Calculated properties

When the ScSb$_{3}$Te$_{6}$ (0001) surface (R$\bar{3}$m, #166) (terminated by Te over 3 Te, from the bulk band edges) is calculated with HSE06, the E$_{vac}$ − E$_{VBM}$ is 5.28 eV.

When clinobarylite (Be$_{2}$BaSi$_{2}$O$_{7}$) is calculated with r2SCAN, the powder SHG coefficient is 0.49 pm/V, the largest nonlinear optical coefficient d with fundamental and second harmonic polarised in the same direction is 0.84 pm/V and the Miller coefficient is 0.071 pm/V.

We ran r2SCAN on Hf3Ru2Cu (P4/mmm) and found that its shear modulus of elasticity is 84.7 GPa, its Young's modulus of elasticity is 220 GPa, its Poisson coefficient is 0.30, its ρ$_{calc}$ is 13.2 g/cm^3, its incompressibility K is 179 GPa and its universal elastic anisotropy index is 0.10.

We ran PET-MAD-S 1.6 (machine-learned potential) on V6CO2 (P-31m) and found that its lowest zone-centre optic mode frequency (negative when imaginary) is 101.1 1/cm.

We ran r2SCAN on bazirite (barium zirconium trisilicate) and found that its number of 2p electrons per oxygen atom in filled states is 5.1 and its occupied O 2p band centre relative to the VBM is -2.45 eV.

When C$_{12}$H$_{14}$N$_{4}$ (P$\bar{1}$, #2) is calculated with HSE06, the ion-clamped dielectric constant is 3.13, the real part of the refractive index is 1.77, the n$_{max}$ − n$_{min}$ is 0.420, the electronic zero-frequency reflectivity R(0) is 0.077 and the electronic part of the polarisability (α$_{el}$) is 23.3 Å³ per formula unit.

When YRh2Zn (P4/mmm) is calculated with r2SCAN, the shear modulus of elasticity is 55.6 GPa, the Young's modulus of elasticity is 148 GPa, the Poisson coefficient is 0.33, the ρ$_{calc}$ is 9.19 g/cm^3, the incompressibility K is 142 GPa and the universal elastic anisotropy index is 0.64.

When Bi$_{2}$Pt$_{2}$Pd$_{7}$ (Imm2, #44) is calculated with r2SCAN, the ΔH$_{f}$ is -0.16 eV per atom.